First-principles data

## CaSi2 in I41/amd
PBEsol+D3(BJ) results
cell volume V: 230.8 Å³
number of formula units Z: 4

## Ag₃GePd₆ in P2₁/m, #11
r2SCAN results
cell volume V (20 atoms): 313.8 Å³

## Au₂Ba in P6/mmm, #191
r2SCAN results
cell volume V: 85.31 Å³
number of formula units Z: 1

## Ni₂RhTa in I4̄m2, #119
MS1 results
cell volume V (Z = 2): 102.7 Å³

## MAX-phase CGaNb₂
r²SCAN+SOC results
cell volume V (8 atoms): 115.6 Å³

## In₂Pd₃S₂ in R3̄m, #166
r2SCAN results
cell volume V (hexagonal axes, 21 atoms): 398.4 Å³

## orthorhombic perovskite MgO₃Ti
MACE-MPA-0 (machine-learned potential) results
cell volume V: 202.8 Å³
number of formula units Z: 4
volume per atom: 10.14 Å³

## FeMnSiTa in F4̄3m, #216
r2SCAN results
cell volume V: 194.6 Å³
number of atoms in the cell: 16